DFT results

- tribarium phosphate in P2₁/c, no. 14: r2SCAN bulk over shear modulus 2.44, longitudinal sound speed 3.41 km/s, transverse sound speed 1.76 km/s, mean sound speed 1.97 km/s, Debye temperature 215 K, minimum lattice thermal conductivity 0.52 W/(m K)
- Cu₃NiBr₈ in C2/m, no. 12: r2SCAN+U+rVV10 mean Bader basin volume (Cu) 11.8 Å³, mean Bader basin volume (Ni) 11.2 Å³, mean Bader basin volume (Br) 30.6 Å³